Calculated properties

According to r2SCAN meta-GGA, Hf$_2$Ir$_5$Ge (No. 55) has a Re(ε) at 633 nm of 14 and an imaginary dielectric function ε$_2$(633 nm) of 23.

At the r2SCAN meta-GGA level, Cu$_4$HfS$_4$ (No. 121) (remark: signs depend on the cell's orientation) shows an electro-optic coefficient r$_{41}$ of 2.75 pm/V and an electro-optic coefficient r$_{63}$ of 2.56 pm/V.

At the r²SCAN+rVV10 level, La8Sb5Se (I-4) shows an electron occupation of the 5p subshell per antimony atom of 3.6, a normalized first moment of the occupied Sb 5p projected density of states about E$_F$ of -2.54 eV, an electron occupation of the 4p subshell per selenium atom of 4.4 and a normalized first moment of the occupied Se 4p projected density of states about E$_F$ of -4.28 eV.

According to PBEsol+SOC, a (100)-oriented NpCu$_2$Ge$_2$ surface (No. 139) (4.0 Å film) has a density of states N(E) averaged over approximately E$_F$ ± 0.2 eV of 1.369 states/eV per atom, a largest on-site spin moment of 3.550 Bohr magnetons and a maximum absolute local orbital moment of 3.788 Bohr magnetons.

At the r2SCAN meta-GGA level, NiAl (No. 59) shows an absorptive part of the interband relative permittivity at 3 eV of 11 and an absorptive part of the interband relative permittivity at 5 eV of 11.

According to r²SCAN shifted to the HSE06 gap with spin–orbit coupling, NaBiSn$_2$Br$_8$ (No. 10) has a static index of refraction (electronic only) of 2.33, an ion-clamped dielectric constant of 5.44, a RI at 589 nm of 2.92, a static electronic birefringence of 0.086, a birefringence value (Δn) at λ = 589 nm of 0.557 and a direct absorption onset at α = 1 μm⁻¹ of 1.98 eV.

At the r²SCAN+rVV10 level, a film of Sb$_2$TeSe$_2$(0001) on SmSI(0001) shows an ideal work of separation of 0.20 J/m2 and a shortest interatomic distance across the interface of 3.82 Å.

According to BEEF-vdW, TaVSSe3 (P3m1) has a density of states N(E) averaged over approximately E$_F$ ± 0.2 eV of 0.532 states/eV per atom, a spin polarisation of the electronic states near the Fermi level of 0.25 % and a largest on-site spin moment of 0.818 Bohr magnetons.

According to r²SCAN+U, RbScPuCl$_6$ (No. 163) has a ΔE$_{hull}$ of 24 meV atom⁻¹ and a density ρ of 3.24 g/cm^3.

At the r²SCAN+U level, NiSeO2 (P1) (at 300 K) shows a cubic anharmonic force as a percentage of the harmonic force at classical thermal displacements of 18, a four-phonon share of heat-carrying phonon scattering in per cent of 11 and a percentage contribution of tunneling to thermal conductivity of 4.

At the HSE06 hybrid DFT level, Rb$_2$CrAs$_2$ (No. 72) shows a theoretical VBM–CBM gap of 0.00 eV.

At the r2SCAN meta-GGA level, BaSi4O9 (P-6c2) shows a rate of change of the band gap with pressure of 41.1 meV/GPa, a theoretical band-gap deformation potential dE_g/d ln V of -6.02 eV, a theoretical V(∂E$_g$^dir/∂V) of -6.33 eV and a B of 146 GPa.